## Ni13Ga9 [C2/m]
PBEsol+DMFT at 600 K with a fixed double counting results
magnetic-ion contribution to the states at the poorer edge of the DMFT gap (0 if there is no gap or a wide band sets it): 0.00 %

## Ca3Ni7C2 [R-3m], u: 6.0, j: 0.7, double counting: fixed, bands: pbesol, kelvin: 600
PBEsol+DMFT at 600 K with U = 6 eV, J = 0.7 eV and a fixed double counting results
magnetic-ion contribution to the states at the poorer edge of the DMFT gap (0 if there is no gap or a wide band sets it): 0.00 %

## Ca2ZrCrC2N2 [P63/mmc], double counting: fixed, bands: r2scan, kelvin: 600
r2SCAN+DMFT at 600 K with a fixed double counting results
magnetic-ion contribution to the states at the poorer edge of the DMFT gap (0 if there is no gap or a wide band sets it): 0.00 %

## Cr3Fe3Ga2B [P-62m], double counting: fixed, bands: r2scan, kelvin: 600
r2SCAN+DMFT at 600 K with a fixed double counting results
magnetic-ion contribution to the states at the poorer edge of the DMFT gap (0 if there is no gap or a wide band sets it): 0.00 %

## La13CoPdBi10Te3 [R3], double counting: fixed, bands: r2scan, kelvin: 600
r2SCAN+DMFT at 600 K with a fixed double counting results
magnetic-ion contribution to the states at the poorer edge of the DMFT gap (0 if there is no gap or a wide band sets it): 0.00 %

## Mn4C [Pm-3m]
PBEsol+DMFT at 600 K with a fixed double counting results
magnetic-ion contribution to the states at the poorer edge of the DMFT gap (0 if there is no gap or a wide band sets it): 0.00 %